Simulation summary

| crystal | space group | method | result |
|---|---|---|---|
| cesium indium zirconium fluoride (CsInZr6F26) | P3m1 | r²SCAN+rVV10 | volume of the unit cell (34 atoms) 506.3 Å³ |
| niobium tetratelluride | P4/mcc | DFT (PBEsol) | volume of the conventional unit cell (10 atoms) 285.7 Å³ |
| Ge2Te3 | P1 | SevenNet-l3i5 (machine-learned potential) | unit cell volume (Z = 2) 308.7 Å³; volume per atom 30.87 Å³ |
| Ni2SbF6 | P-31m | r²SCAN+rVV10 | unit cell volume 119.5 Å³; number of atoms in the cell 9 |
| intermetallic Ta2Al | P6_3/mmc | DFT-LDA | volume of the unit cell (Z = 2) 98.15 Å³ |
| lutetium thallium sulfide (LuTlS2) | R-3m | PET-OMAD-S (machine-learned potential) | cell volume V (hexagonal axes, 12 atoms) 285.6 Å³ |
| tantalum monocarbide | P3m1 | PET-MAD-S 1.6 (machine-learned potential) | unit cell volume 279.5 Å³; number of formula units Z 10 |
| vanadium aluminum boride (V2AlB8) | C2/m | r2SCAN meta-GGA | unit-cell volume 172.7 Å³; number of atoms in the cell 22; volume per atom 7.850 Å³ |
| lutetium indium vanadium oxide (LuInV2O8) | I-4 | HSE06 hybrid DFT | unit cell volume 267.5 Å³; number of atoms in the cell 24 |
| Ba2Sb2Te5 | Pnnm | r²SCAN+rVV10 | unit cell volume 2638 Å³; number of atoms in the cell 72; volume per atom 36.64 Å³ |
| RuSb16Si16Te47 | P1 | r²SCAN+rVV10 | unit-cell volume (80 atoms) 2514 Å³ |
| lead phosphide (PbP) | P4/mmm | r²SCAN+D3(BJ) | cell volume V (2 atoms) 49.02 Å³; volume per atom 24.51 Å³ |
| Ge3As4 | P6_3/m | PET-OMat-S (machine-learned potential) | unit cell volume (Z = 2) 386.0 Å³ |
| ordered Ta0.5Nb0.5Fe | Fm-3m | r2SCAN meta-GGA | unit-cell volume 231.4 Å³; number of atoms in the cell 16; volume per atom 14.46 Å³ |
| Sr4GeI4 | C2/m | r²SCAN+rVV10 | cell volume (18 atoms) 722.5 Å³ |
| bismuth selenobromide | P6_3mc | rev-vdW-DF2 | unit cell volume (6 atoms) 190.0 Å³ |
| Ni2CuSn | I-4m2 | BLYP | volume of the conventional unit cell 115.2 Å³; number of atoms in the cell 8 |
| iron vanadium oxide (Fe2V2O7) | C2/c | HSE06 hybrid DFT | conventional cell volume (Z = 4) 603.2 Å³; volume per atom 13.71 Å³ |
| intermetallic Pt3Ni4 | R3m | PET-OMat-S (machine-learned potential) | unit-cell volume (hexagonal axes) 276.7 Å³; number of formula units Z 3 |
| strontium hafnium zirconium oxide (Sr2HfZrO6) | I4/m | MS-B86bl | unit cell volume 281.2 Å³; number of atoms in the cell 20 |
| Mg4Cd2TeSe5 | P1 | MACE-MPA-0 (machine-learned potential) | volume of the unit cell (12 atoms) 350.2 Å³ |
| Mg6GaSn | P4/mmm | SevenNet-l3i5 (machine-learned potential) | unit cell volume 173.5 Å³; number of formula units Z 1 |
| intermetallic Rh3Cu2 | R-3m | r2SCAN meta-GGA | volume of the unit cell (hexagonal axes, 15 atoms) 195.7 Å³ |
| scandium niobium carbide (ScNb5C6) | C2/m | DFT (PBEsol) | volume of the unit cell (Z = 2) 266.6 Å³; volume per atom 11.11 Å³ |